We ran PBE0 on Si replacing Hf complexed with a native O interstitial in hafnium dioxide (HfO2) (Pca2_1) (remark: some electrons of Si_Hf–O_i(-4) may be the host's own) and found that its E(2-/4-) - E_VBM is 5.78 eV.
We ran r²SCAN with HSE06 band edges on Mg replacing Y in tetragonal yttrium sulfofluoride (remark: further charges may be stable) and found that its E(0/-) - E_VBM is 0.53 eV and its E_CBM - E(0/-) is 1.76 eV.
We ran r²SCAN with HSE06 band edges on Li replacing Sr in SrGaTaO5 (C2/c) and found that its E(0/-) - E_VBM is 1.21 eV and its E_CBM - E(0/-) is 4.01 eV.
We ran DD-RSH-CAM on F vacancy in Rb2PdF6 (Fm-3m) and found that its E(+/0) - E_VBM is 3.83 eV, its E_CBM - E(+/0) is 5.35 eV, its E(0/-) - E_VBM is 7.71 eV and its E_CBM - E(0/-) is 1.46 eV.